Calculated properties

crystal  symmetry  theory  result
Zr2As  No. 62  DFT-r2SCAN  volume of the unit cell 239.2 Å³; number of formula units Z 4; volume per atom 19.93 Å³
ordered AlP0.625As0.375  No. 6  DFT-PBE  cell volume (16 atoms) 349.0 Å³
RhAuSb6  No. 12  r2SCAN+rVV10  unit cell volume (Z = 4) 857.9 Å³; volume per atom 26.81 Å³
AlGaSb2  P-4m2  PBE+D4  conventional cell volume 115.4 Å³; number of formula units Z 1
Ca2Sc3GaB4O14  No. 146  DFT-PBEsol  unit-cell volume (hexagonal axes, 72 atoms) 1069 Å³
AlB3N4  Cm  PET-MAD-S 1.6+D3(BJ) (machine-learned potential)  unit-cell volume (Z = 2) 111.5 Å³
SmCdB5O10  No. 14  DFT-r2SCAN  volume of the conventional unit cell 647.4 Å³; number of atoms in the cell 68
ordered Mg0.4Hg0.6Se  No. 44  RPBE  volume of the unit cell 598.1 Å³; number of atoms in the cell 20